According to r2SCAN+rVV10, LiMgCdAlTe₄ [I4̄, #82] has a formation energy with respect to competing phases of 7 meV atom⁻¹. At the r²SCAN level, Cs2Sr2(CO3)3 [I213] shows a formation energy per atom of -2.24 eV atom⁻¹. At the r²SCAN level, Ba₃MgGe₂O₈ [P3̄, #147] shows a formation energy relative to the convex hull of 6 meV atom⁻¹, an E_coh per atom of 5.42 eV atom⁻¹ and a mass per unit volume of 5.62 g cm⁻³. According to PBEsol, Hf₂N₂Se [Immm, #71] has a min. optical phonon freq. at Γ (imag. as negative) of 47.25 1/cm, a mean high-frequency relative permittivity of 8.551 and a zero-frequency electronic refractive index (directional average) of 2.924.